First-principles data

Crystal & Functional & Remark & S$_{vib}$(300 K) [k_B per atom] & Zero-point energy [meV/atom] \\
\hline
amorphous 40.8Ta$_{2}$O$_{5}$-35.2SiO$_{2}$-23.9HfO$_{2}$ (mol%) & r²SCAN+rVV10 & a learned potential made the glass & 2.32 & 78.7 \\
amorphous 50Na$_{2}$O–50B$_{2}$O$_{3}$ (mol%) & r²SCAN+rVV10 & a learned potential made the glass & 2.27 & 96.5 \\
a-Hf$_{0.68}$Al$_{0.2}$Zr$_{0.12}$O$_{1.2}$N$_{0.467}$ & r²SCAN+rVV10 & a learned potential made the glass & 2.30 & 71.9 \\
Co$_{57}$P$_{16}$Nb$_{15}$B$_{12}$ amorphous alloy & r2SCAN meta-GGA & a learned potential made the glass & 3.08 & 47.2 \\
amorphous 62.6ZrO$_{2}$-25.7TiO$_{2}$-11.7Al$_{2}$O$_{3}$ (mol%) & r²SCAN+rVV10 & a learned potential made the glass & 2.08 & 74.1 \\
a-Si$_{85}$C$_{7}$H$_{8}$ (ρ = 2.114 g/cm³) & r²SCAN+rVV10 & a learned potential made the glass & 2.29 & 75.7 \\
Fe$_{66}$Co$_{20}$Y$_{14}$ amorphous alloy & r2SCAN meta-GGA & a learned potential made the glass & 3.80 & 34.0 \\
amorphous 41.8Al$_{2}$O$_{3}$-41.1TiO$_{2}$-17HfO$_{2}$ (mol%) & r²SCAN+rVV10 & a learned potential made the glass & 1.83 & 83.1 \\
a-Sb$_{20}$Te$_{66}$Se$_{14}$ & r²SCAN+rVV10 & a learned potential made the glass & 6.07 & 17.1 \\
a-Ge$_{44}$As$_{26}$Se$_{20}$Te$_{10}$ & r²SCAN+rVV10 & a learned potential made the glass & 4.71 & 27.2 \\
amorphous 39.9La$_{2}$O$_{3}$-60.1HfO$_{2}$ (mol%) & r²SCAN+rVV10 & a learned potential made the glass & 2.87 & 56.7 \\
amorphous 28.6Ga$_{2}$O$_{3}$-57.1SnO$_{2}$-14.3In$_{2}$O$_{3}$ (mol%) & r²SCAN+rVV10 & a learned potential made the glass & 2.39 & 68.1 \\
amorphous 54.9Al$_{2}$O$_{3}$-22.1Y$_{2}$O$_{3}$-23SrO (mol%) & r²SCAN+rVV10 & a learned potential made the glass & 2.07 & 78.2 \\
Co$_{79}$Y$_{21}$ amorphous alloy & r2SCAN meta-GGA & a learned potential made the glass & 4.02 & 31.4 \\
amorphous 61.4HfO$_{2}$-32.8SrO-5.8Ta$_{2}$O$_{5}$ (mol%) & r²SCAN+rVV10 & a learned potential made the glass & 2.68 & 63.0 \\
a-Al$_{0.89}$Si$_{0.11}$O$_{0.745}$N$_{0.54}$ & r²SCAN+rVV10 & a learned potential made the glass & 1.48 & 94.7 \\
amorphous 65.5HfO$_{2}$-14.5Y$_{2}$O$_{3}$-6.7Al$_{2}$O$_{3}$-13.3TiO$_{2}$ (mol%) & r²SCAN+rVV10 & a learned potential made the glass & 2.35 & 68.8 \\
amorphous 51.1ZnO-40.2SnO$_{2}$-8.7Ga$_{2}$O$_{3}$ (mol%) & r²SCAN+rVV10 & a learned potential made the glass & 2.55 & 64.4 \\
a-Ge$_{50}$Sn$_{15}$Sb$_{5}$Te$_{30}$ & r²SCAN+rVV10 & a learned potential made the glass & 5.17 & 23.5 \\
Ca$_{68}$Zr$_{20}$B$_{7}$Mg$_{5}$ amorphous alloy & r2SCAN meta-GGA & a learned potential made the glass; the alloy has partly unmixed & 4.73 & 27.3 \\
a-Zr$_{0.37}$La$_{0.36}$Hf$_{0.27}$O$_{1.56}$N$_{0.173}$ & r²SCAN+rVV10 & a learned potential made the glass & 2.65 & 61.3 \\
amorphous 72SiO$_{2}$-28BaO (mol%) & r²SCAN+rVV10 & a learned potential made the glass & 2.20 & 90.7 \\
amorphous As45Te29Se26 & r²SCAN+rVV10 & a learned potential made the glass & 5.32 & 23.5 \\
Co$_{70}$P$_{17}$C$_{7}$B$_{6}$ amorphous alloy & r2SCAN meta-GGA & a learned potential made the glass & 3.04 & 48.5 \\